Computed values

| crystal | space group | system | theory | remark | result |
|---|---|---|---|---|---|
| MnMo₂O₈ | P-1 | at 300 K | r2SCAN+U+rVV10 | - | force from third-order IFCs as % of that from second-order IFCs at classical thermal displacements 14; percentage contribution of four-phonon processes to the scattering of heat-carrying phonons 10; coherences' conductivity κ_C as a percentage of total lattice thermal conductivity 2 |
| Pt₃Nb/a-Al₂O₃ gate stack | - | - | r2SCAN with HSE06 band edges | a learned potential made the glass; doubtful | E_F − E_v at the interface 3.47 eV |
| CoGaCrO4 | P4122 | - | r2SCAN+U | - | F_vib(50 K) 72 meV atom⁻¹; F_vib(100 K) 71 meV atom⁻¹; F_vib(200 K) 65 meV atom⁻¹; F_vib(298 K) 51 meV atom⁻¹; F_vib(600 K) -24 meV atom⁻¹; F_vib(1000 K) -179 meV atom⁻¹ |
| Sc₂ZnAl | Fm-3m | - | r²SCAN | - | Sc 3d electron count per atom (filled states) 2.0; scandium 3d band centre (filled states only, Fermi level at zero) -1.62 eV; Zn 3d electron count per atom (filled states) 9.9; zinc 3d band centre (filled states only, Fermi level at zero) -7.30 eV; Al 3p electron count per atom (filled states) 2.9; aluminum 3p band centre (filled states only, Fermi level at zero) -2.19 eV |
| La₂Zn₅In₃ | Ibam | - | r²SCAN | - | EFG tensor eigenvalue V_zz for La 5.59 ×10²¹ V/m²; asymmetry parameter of the electric field gradient at La 0.07; absolute value of the nuclear quadrupole coupling constant of lanthanum 27.8 MHz; highest pure quadrupole resonance frequency of lanthanum 5.96 MHz |
| In3Al2P2As3 | R3m | - | HISS | - | volume 25 Å³/atom |
| Cu₂HgSiTe₂Se₂ | C2 | mobile electrons | r2SCAN + spin-orbit coupling | The undoped crystal's own electrons and holes change the coefficient by 10 μV/K or more up to 10¹⁸ per cm³ at 600 K and up to 10¹⁹ at 900 K, and the second set's often at heavier doping and lower temperature too. Those values hang on the gap, and on giving electrons and holes the same relaxation time. r2SCAN usually makes a gap too narrow. HSE06 gives these bands a gap of 0.76 eV | peak relaxation-time-normalized power factor at room temperature 4.2 ×10¹⁰ W/(m K² s); peak relaxation-time-normalized power factor at 600 K 14 ×10¹⁰ W/(m K² s); peak relaxation-time-normalized power factor at 900 K 26 ×10¹⁰ W/(m K² s) |
| Ba2ZrS4 | I4/mmm | - | r2SCAN0 | - | volume 28 Å³/atom |
| AlGaN₂(0001)–BeCu interface | - | - | r2SCAN with HSE06 band edges | this method failed its lab check | E_c − E_F at the interface 0.85 eV; E_F − E_v at the interface 3.33 eV |
| Al₂LaZn₃ | P6/mmm | - | M06-SX | - | calculated VBM–CBM gap 0.0 eV |
| TlFeC₃O₄N | P2₁3 | - | r²SCAN | - | E_form -0.6 eV atom⁻¹ |
| SrCaGaGeN | P21/m | - | HSE06 + spin-orbit coupling | - | undoped Seebeck coefficient α at room temperature (scattering rate ∝ DOS) 791 μV K⁻¹; undoped Seebeck coefficient α at 600 K (scattering rate ∝ DOS) 415 μV K⁻¹; undoped Seebeck coefficient α at 900 K (scattering rate ∝ DOS) 294 μV K⁻¹ |